compound & space group & functional & result \\
\hline
WMoGe2Si2 & Amm2 & PET-MAD-S 1.6 (machine-learned potential) & unit cell volume 169.7 Å³; number of formula units Z 2; volume per atom 14.14 Å³ \\
InRuTaSc & P4mm & GGA-PBEsol & unit cell volume (Z = 1) 72.61 Å³ \\
V4SiSe8 & F-43m & r²SCAN & unit cell volume (52 atoms) 1039 Å³; volume per atom 19.97 Å³ \\
scheelite-type NaO4I & - & DFT-LDA & unit cell volume (Z = 4) 307.5 Å³ \\
Bi3LiO6 & R-3 & r2SCAN+D4 & unit cell volume (hexagonal axes, Z = 3) 415.5 Å³; volume per atom 13.85 Å³ \\
GaNaSe2S & Cm & r²SCAN & unit cell volume (10 atoms) 237.0 Å³ \\
Al2GaInSb4 & P222 & PET-MAD-S 1.6 (machine-learned potential) & unit cell volume 196.0 Å³; number of formula units Z 1; volume per atom 24.50 Å³ \\
3R-copper indium oxide & - & BEEF-vdW & unit cell volume (hexagonal axes) 173.8 Å³; number of atoms in the cell 12 \\